LaCu3Ge (Cmcm) | r²SCAN | states at the Fermi level: 0.43 per eV per atom
Sr4As (Pm-3m, No. 221) | r2SCAN+rVV10 | states at the Fermi level: 0.60 per eV per atom
TiNiP (P-62m, No. 189) | r²SCAN | states at the Fermi level: 0.57 per eV per atom
ZnIn3 (P4/mmm, No. 123) | r²SCAN | states at the Fermi level: 0.37 per eV per atom
InIr4Se8 (F-43m, No. 216) | r²SCAN | states at the Fermi level: 0.64 per eV per atom
FeCu3Al4 (P4/mmm, No. 123) | r²SCAN | states at the Fermi level: 0.20 per eV per atom
Ti5TaIr6 (Immm, No. 71) | r²SCAN | states at the Fermi level: 0.57 per eV per atom
NbMnRuGe (F-43m, No. 216) | r²SCAN | states at the Fermi level: 0.051 per eV per atom
SrPtSn2Ge (I4mm, No. 107) | r²SCAN | states at the Fermi level: 0.26 per eV per atom
ScAgSn (P63mc, No. 186) | r²SCAN | states at the Fermi level: 0.17 per eV per atom
Na6BaHg2 (P4/mmm) | r²SCAN | states at the Fermi level: 0.61 per eV per atom
Hg4CdTeSe4 (I-4m2, No. 119) | r2SCAN+rVV10 | states at the Fermi level: 0.006 per eV per atom